Computed values

Crystal  Symmetry  Functional  Result
HfSnTe4  P-1  r2SCAN+D3(BJ)  unit cell volume 195.5 Å³; number of formula units Z 1; volume per atom 32.58 Å³
half-Heusler LaPdBi  -  revPBE  unit cell volume 343.4 Å³; number of atoms in the cell 12
Ca19Ag8N7  Fm-3m  r²SCAN  unit cell volume (Z = 4) 3033 Å³; volume per atom 22.30 Å³
BaYAgTe3  Cmcm  BLYP  unit cell volume (Z = 4) 850.4 Å³
Ti9NbZn2  P4/mmm  r²SCAN  unit cell volume 200.3 Å³; number of formula units Z 1; volume per atom 16.69 Å³
HgCdSSe  R3m  Stillinger-Weber (force field)  unit cell volume (hexagonal axes) 633.6 Å³; number of formula units Z 6; volume per atom 26.40 Å³
Co2Si  P-62m  GGA-PBEsol  unit cell volume (Z = 3) 97.91 Å³
WMoSSe3  P3m1  r2SCAN+D3(BJ)  unit cell volume 118.8 Å³; number of formula units Z 1
Cu2HgSnS4  I-42m  MACE-MPA-0 (machine-learned potential)  unit cell volume (Z = 2) 351.4 Å³; volume per atom 21.96 Å³
V2Te3  C2/m  r2SCAN+rVV10  unit cell volume 486.0 Å³; number of formula units Z 4
BaMoAs2O8  C2/m  GGA-PBEsol  unit cell volume (Z = 2) 361.2 Å³; volume per atom 15.05 Å³
CdHg2Zn3S6  Cm  GGA-PBE  unit cell volume (Z = 2) 558.8 Å³; volume per atom 23.29 Å³
GeSc2Se2Te2  I-4m2  DFT-LDA  unit cell volume 341.0 Å³; number of formula units Z 2
Mg8Ag6AlIn  I4/mmm  HISS  unit cell volume 613.3 Å³; number of atoms in the cell 32
cubic Laves phase CaRh2  -  DFT-LDA  unit cell volume (24 atoms) 404.0 Å³
Cs2InBiH2  Imm2  r2SCAN+rVV10  unit cell volume 368.0 Å³; number of atoms in the cell 12
α-Zr2N2S  -  HSE  unit cell volume (5 atoms) 72.10 Å³
ScHfAu2  P4/mmm  r²SCAN  unit cell volume 77.56 Å³; number of formula units Z 1
Zr5Mo  C2/m  HSE  unit cell volume 263.2 Å³; number of formula units Z 2
Ti12Tl5C8  P-6m2  r²SCAN  unit cell volume (25 atoms) 351.2 Å³; volume per atom 14.05 Å³
ZnPbPAs  R3m  HSE  unit cell volume (hexagonal axes, Z = 3) 304.2 Å³; volume per atom 25.35 Å³
CuAlO2  R-3m  r2SCAN+D4  unit cell volume (hexagonal axes) 109.7 Å³; number of formula units Z 3
TaAgS2  P6_3/mmc  r²SCAN  unit cell volume (Z = 2) 151.1 Å³; volume per atom 18.89 Å³
YLu2AlN  P4/mmm  MACE-MPA-0 (machine-learned potential)  unit cell volume (5 atoms) 103.1 Å³; volume per atom 20.63 Å³